{"formula": "VMn4O5", "sg": "#87", "xc": "r2SCAN+U", "max. atomic moment [Bohr magnetons]": 4.24, "magnetization [T]": 0.00, "energy gain of the FM state over the most stable alternative spin configuration [meV per magnetic atom]": -104}
{"formula": "Ir4ZrY3", "sg": "#123", "xc": "r2SCAN", "enthalpy of formation [eV/atom]": -0.88}
{"formula": "KAlP4O12", "sg": "C2/m", "case": "holes", "xc": "r2SCAN + SOC", "remark": "The holes are so heavy that they may hop rather than move in bands, which the calculation assumes", "thermoelectric power at room temperature and a carrier density of 1e+18 cm⁻³ [μV K⁻¹]": 695, "thermoelectric power at room temperature and a carrier density of 1e+19 cm⁻³ [μV K⁻¹]": 496, "thermoelectric power at room temperature and a carrier density of 1e+20 cm⁻³ [μV K⁻¹]": 298, "thermoelectric power at room temperature and a carrier density of 1e+21 cm⁻³ [μV K⁻¹]": 103}
{"formula": "Sn2AlGa2RhSc3", "sg": "#38", "xc": "r2SCAN", "4p orbital population per Ga atom (occupied states)": 2.3, "occupied Ga 4p band center relative to the Fermi level [eV]": -3.81, "3p orbital population per Al atom (occupied states)": 2.2, "occupied Al 3p band center relative to the Fermi level [eV]": -3.93, "5s orbital population per Sn atom (occupied states)": 1.3, "occupied Sn 5s band center relative to the Fermi level [eV]": -8.35}
{"formula": "Fe2(C2O4)(HPO4)2·2H2O", "sg": "#2", "case": "absolute temperature 300 K", "xc": "r2SCAN+U+rVV10", "frequency at which the normalised accumulated lattice thermal conductivity for 100 nm crystallites reaches 50% [cm⁻¹]": 57, "frequency at which the normalised accumulated lattice thermal conductivity for 100 nm crystallites reaches 90% [cm⁻¹]": 225}
{"formula": "ScTaB4", "sg": "P6/mmm", "xc": "G₀W₀@r2SCAN", "G0W0 electron lifetime at 2 eV [fs]": 19.7, "electron IMFP at 2 eV (G0W0) [nm]": 12.0, "electron IMFP at 5 eV (G0W0) [nm]": 1.5, "G0W0 hole lifetime at 2 eV [fs]": 19.1, "G0W0 hole inelastic mean free path at 2 eV [nm]": 11.2}
{"formula": "IrMn3Zr2", "sg": "#166", "xc": "r2SCAN", "abs(CQ) for Mn [MHz]": 28.8, "position of the highest-frequency peak in the manganese NQR spectrum [MHz]": 8.43}
{"formula": "NbTl3Se4", "sg": "#217", "xc": "r2SCAN+rVV10", "enthalpy of formation [eV/atom]": -0.68}
{"formula": "YZrIn2", "sg": "P4/mmm", "xc": "r2SCAN", "elastic shear modulus [GPa]": 39.6, "E [GPa]": 102, "Poisson's ratio": 0.28, "ρ [g cm⁻³]": 7.12, "incompressibility K [GPa]": 78.3, "universal anisotropy factor AU": 1.2}
{"formula": "Mn3P", "sg": "#182", "xc": "rMS-RPBEl", "remark": "not the ground state; doubtful: the cells may be in different spin or electronic states, so their differences needn't come from the stated change", "net magnetization [Bohr magnetons per atom]": 1.57}
{"formula": "VP4O12", "sg": "#12", "xc": "r2SCAN+U", "magnetization [T]": 0.043}
{"formula": "ZrP2Se6", "sg": "R3", "xc": "r2SCAN+rVV10 and r2SCAN", "remark": "signs depend on the cell's orientation", "piezoelectric stress coefficient e11 [C m⁻²]": 0.01, "piezoelectric stress coefficient e14 [C m⁻²]": 0.00, "piezoelectric stress coefficient e15 [C m⁻²]": 0.02, "piezoelectric stress coefficient e22 [C m⁻²]": 0.09, "piezoelectric stress coefficient e31 [C m⁻²]": 0.01, "piezoelectric stress coefficient e33 [C m⁻²]": -0.02}